BaMo2(P2O7)2 (space group C2/c) by r2SCAN+U -> root-mean-square displacement of phosphorus atoms along a at 298 K 0.069 Å, root-mean-square displacement of phosphorus atoms along b at 298 K 0.076 Å, rms thermal displacement of P atoms parallel to c at 298 K 0.076 Å, root-mean-square displacement of oxygen atoms along a at 298 K 0.099 Å, root-mean-square displacement of oxygen atoms along b at 298 K 0.099 Å, rms thermal displacement of O atoms parallel to c at 298 K 0.104 Å
Ba2CoSi2O7 (space group P-421m) by r2SCAN+U -> Ba RMS displacement per axis at 298 K 0.087 Å, Co RMS displacement per axis at 298 K 0.082 Å, Si RMS displacement per axis at 298 K 0.073 Å, O RMS displacement per axis at 298 K 0.097 Å
SrRuF6 (space group R-3m), Ru-99 Moessbauer spectrometry by DFT-r2SCAN -> Ru Mössbauer isomer shift with respect to ruthenium metal -0.31 mm/s, Ru Mössbauer quadrupole coupling constant e²qQ 1.93 mm/s, EFG V_zz (Ru) 25.0 ×10²¹ V/m², asymmetry parameter η of the Ru EFG tensor 0.33
Ho2O2Te (space group I4/mmm) by DFT-r2SCAN -> mass density 8.65 g/cm3, E_hull (compound itself excluded from the hull) -113 meV atom⁻¹
AgScSnTe3 (space group Cmcm) by r2SCAN+rVV10 shifted to the HSE06 gap -> refractive index in the long-wavelength limit 4.09, electronic part of the relative permittivity (ε_el) 16.7, n(589 nm) 5.18, birefringence in the long-wavelength limit 0.260, double refraction for 589 nm light 0.409, photon energy at which the direct absorption coefficient reaches 1 μm⁻¹ 1.44 eV
HfSeH2 (space group R-3m), sheet, 3 layers by r2SCAN+D3(BJ) -> cleaving energy 0.42 J/m2
Sc3CoC4 on AlSb(001) by r2SCAN with HSE06 band edges (remark: this method failed its lab check) -> electron barrier height 0.83 eV, hole barrier height 0.74 eV
Zn2Ga2S5 (space group P21) by DFT-HSE06 -> calculated electronic band gap 3.49 eV
YV6Sn4Ge2 (space group P6/mmm) by DFT-r2SCAN -> average net Bader charge per Y atom 1.62 e, average net Bader charge per V atom 0.57 e, average net Bader charge per Sn atom -0.62 e, average net Bader charge per Ge atom -1.29 e
CaBiVO5 (space group P21/c) by DFT-r2SCAN -> per-atom electron population of the occupied O(2p) states 5.0, band center ε_2p − E_VBM of occupied O states -2.03 eV
Sc4As3(001) surface (space group P4/nmm) by r2SCAN+rVV10 -> surface energy per unit area 0.98 J/m2
SrPd4B (space group Pnma) by DFT-r2SCAN -> ρ_a(300 K) 12 μΩ·cm, electrical resistivity along the b axis at 300 K 25 μΩ·cm, electrical resistivity along the c axis at 300 K 36 μΩ·cm
Li3Mg2NbO6 (space group Fddd) by r2SCAN shifted to the HSE06 gap -> n (E ∥ a, λ = 589 nm) 1.94, n_b(589 nm) 1.96, n (E ∥ c, λ = 589 nm) 1.94
HfTaGe (space group P4/nmm) by DFT-r2SCAN -> bandgap calculated with spin–orbit coupling (SOC) 0.00 eV
BaAu2GeS4 (space group C2221) by DFT-r2SCAN -> per-atom electron population of the occupied Ba(5p) states 6.0, band center ε_5p − E_VBM of occupied Ba states -13.08 eV, per-atom electron population of the occupied Au(5d) states 9.6, band center ε_5d − E_VBM of occupied Au states -3.45 eV, per-atom electron population of the occupied Ge(4s) states 1.2, band center ε_4s − E_VBM of occupied Ge states -10.53 eV
P21/m Ir4Si5(100) on Fm-3m SrTe(100) by r2SCAN+rVV10 -> shortest distance across the interface 2.65 Å, interface dipole potential 1.32 eV
Ca2CrWO6 (space group P-1) by r2SCAN+U -> EFG V_zz (Ca) -2.89 ×10²¹ V/m², asymmetry parameter η of the Ca EFG tensor 0.50, Ca NQCC (absolute value) 2.85 MHz, highest-frequency Ca NQR line 0.595 MHz, EFG V_zz (Cr) 1.56 ×10²¹ V/m², asymmetry parameter η of the Cr EFG tensor 0.23
KTaO3 (space group C2/m), neutral missing oxygen atom (VO) (site 2 of 3), 30-atom cell by DD-RSH-CAM -> calculated maximum bandgap in the neighbourhood of the Fermi energy 3.831 eV, calculated occupied-unoccupied gap 3.091 eV, total spin moment m_s of the cell 2 μ_B; vs experiment: KTaO3 (Pm-3m): band gap 3.6 eV (n-type)
Ba2Zn3Se5 (space group Cm) by the learned potential PET-MAD, at its own relaxed structure and not DFT's -> V_0 (MLIP-relaxed structure) 26.90 Å³ per atom, formation energy from a machine learning potential at its own optimized geometries -1.417 eV per atom, formation energy with respect to competing phases, with relaxations and energies from the same ML interatomic potential 80 meV atom⁻¹
Na2AuSb2 (space group C2/m) by r2SCAN+rVV10 -> interband imaginary permittivity ε″ at 3 eV 12, interband imaginary permittivity ε″ at 5 eV 6.5
Ti3ZnB4 (space group Pmmm) by DFT-r2SCAN -> reflectance at 450 nm 48 %, reflectance at 550 nm 48 %, reflectance at 633 nm 55 %, reflectance at 650 nm 55 %
Pr3OsI3 (space group P21/m), Os-189 Moessbauer spectrometry by r2SCAN+rVV10 -> δ(Os) relative to the ¹⁸⁹Ir source -2.82 mm/s
Cr5P3 (space group I4/mcm) by DFT-r2SCAN -> largest magnetic moment from the spin density integrated over an atomic sphere 2.12 μ_B, average spin splitting in the highest 1 eV of occupied states 0.025 eV, average spin splitting in the lowest 1 eV of unoccupied states 0.022 eV, maximal spin polarization P of the charge current 0.0 %
Cu2GeSe3 (space group Fdd2), at 6 GPa by DFT-r2SCAN -> calculated electronic band gap 0.00 eV; vs experiment: Cu2GeSe3 (Imm2) at ambient pressure: band gap 0.78 eV (direct)